With HSEsol, we obtain for MgHgCd2Se4 (I-42m, No. 121) a theoretical E_g (direct) of 1.51 eV, a theoretical band gap in the presence of spin-orbit coupling of 1.39 eV, a volumetric mass density of 5.78 g/cm^3 and an E_compound − E_competing phases of 12 meV atom⁻¹.
Calculations on Hg2SnSe2 (R-3m, No. 166) with r2SCAN+rVV10 yield a volumetric mass density of 9.04 g/cm^3, an atomisation energy per atom of 2.30 eV atom⁻¹ and a DOS at E_F of 0.42 per eV per atom.
Calculations on the (100) surface of C5H10CuO6 (P21) (ending in H (out of CuH2) over O (out of CO), H (out of HO), O (out of HO), HO, C (out of CO), O, H, CuH (out of CuH2) and H, from the bulk band edges) with DFT-HSE06 yield a surface electron affinity χ of 3.0 eV.
With HSE06+D3, we obtain for smirnite (Bi2O2(TeO3)) a magnetic moment of 0.0 μB/atom.
Calculations on Cu2ZnAlS4 (I-42m, No. 121) with DFT-r2SCAN yield a V/N of 18 A^3/atom.
Calculations on NiRuRhPt (I-4m2) with DFT-r2SCAN yield a bare plasma frequency ω_pl of 4.93 eV, a Fermi-surface rms average of v_F of 3.61 ×10⁵ m/s, a ρλ of 8.03 ×10⁻¹⁶ Ω m², a minimum plasma energy ħω_p of 3.58 eV, a maximum Drude plasma frequency of 5.48 eV and a resistivity × MFP along the best axis of 6.74 ×10⁻¹⁶ Ω m².
Calculations on Pu2C2I (C2/c, No. 15) with DFT-r2SCAN (remark: One compound that might be among its lowest competing phases, Pu7C3I10 (structure by analogy, space group P-1, with 40 atoms in its primitive cell), went uncalculated, so the energy above the hull may be too low) yield a ΔE_hull of 0.0 meV atom⁻¹.
Calculations on W7Cr (R-3m, No. 166) with DFT-r2SCAN yield a formation energy per atom of 0.1 eV atom⁻¹.
Calculations on the H_i defect in orthorhombic germanium selenide with r2SCAN+rVV10 with HSE06 band edges yield a (+/-) defect level above the top of the valence band of 0.87 eV and a (+/-) defect level below the bottom of the conduction band of 0.49 eV.
Calculations on LaSnSe (I4/mmm, No. 139) with r2SCAN+rVV10 yield a N(E_F) with SOC of 0.47 per eV per atom.
With DFT-r2SCAN, we obtain for Rh18B11 (P1, No. 1) a V/N of 11 A^3/atom.
With r2SCAN with spin-orbit coupling, self-consistent, we obtain for Mn4CoSiB2 (I4/mcm, No. 140) a magnetic anisotropy constant K (r²SCAN, self-consistent) of -0.42 MJ/m³ and a MAE per magnetic atom (r2SCAN, self-consistent) of -0.043 meV.
Calculations on Na2LiMnBr6 (P1, No. 1) with r2SCAN+U+rVV10 shifted to the HSE06 gap yield a zero-frequency electronic refractive index of 2.25, an ion-clamped dielectric constant of 5.05, an index of refraction at 589 nm of 1.79, a static electronic birefringence of 0.623, an optical birefringence at 589 nm of 0.929 and a photon energy at which the direct absorption coefficient reaches 1 μm⁻¹ of 1.18 eV.
Calculations on K2AcRu2O7 (I4/mmm, No. 139) with DFT-r2SCAN yield a V/N of 14 A^3/atom.
Calculations on C8H6ClNO4 (P-1, No. 2) with r2SCAN+rVV10 yield an electron m* at 17° relative to [111] of 3.0 m_e, an effective mass m_n* for electrons 23° away from the a axis of 5.5 m_e and an effective electron mass at 19° to the b* axis of 28 m_e.
Calculations on Na2LaSbTe4 (P2/m) with WC yield a theoretical band gap of 0.9 eV.